orthorhombic MnVF<sub>4</sub> in Cmmm, No. 65 by hybrid DFT (HSE06) -> sizes of the largest moments within atomic spheres (Mn) 4.28 μB, sizes of the largest moments within atomic spheres (V) 2.29 μB
rhombohedral Zr<sub>4</sub>SiN<sub>5</sub> in R-3m, No. 166 by CHGNet 0.3.0 (machine-learned potential) -> volume 11.4 Å³/atom
rhombohedral InAlZnO<sub>4</sub> in R3m, No. 160 by hybrid DFT (HSE06) -> calculated band gap 3.61 eV
rhombohedral magnesium telluride in R-3m, No. 166, biaxially strained by +0.5% in the (0001) plane by rev-vdW-DF2 -> lowest optical phonon at the zone centre (negative if imaginary) 59.82 cm⁻¹
orthorhombic ZrTa<sub>2</sub>C<sub>3</sub> in Immm, No. 71 by DFT (r2SCAN) (remark: metallic, and in good metals electrons carry most of the heat) -> electronic thermal conductivity by Wiedemann Franz at 300 K 37 W/(m K), bulk over shear modulus 1.41, longitudinal sound speed 7.12 km/s, transverse sound speed 4.30 km/s, mean sound speed 4.76 km/s, Debye temperature 625 K, minimum lattice thermal conductivity 1.7 W/(m K)
rhombohedral LiSc<sub>2</sub>BiO<sub>6</sub> in R3, No. 146 by r2SCAN+D3(BJ) -> energy of formation -2.59 eV/atom
EuAl2Si2O8 in P-3c1 by DFT (r2SCAN) -> electron mass (in the ab plane) 0.46 m_e, electron mass (along c) 0.50 m_e
monoclinic SrAu<sub>4</sub>Sn in C2/m, No. 12 by DFT (r2SCAN) -> absorption of a small sphere in water (400 to 700 nm) 25 μm²/μm³, absorption of a small sphere in water (700 to 1350 nm) 4.3 μm²/μm³